Calculations on Sm2Li2Ge3 (Cmcm) with r²SCAN yield a critical temperature T_c (Coulomb pseudopotential μ* = 0.10, 4f moments excluded) of 0.00 K and a critical temperature T_c (Coulomb pseudopotential μ* = 0.16, 4f moments excluded) of 0.00 K.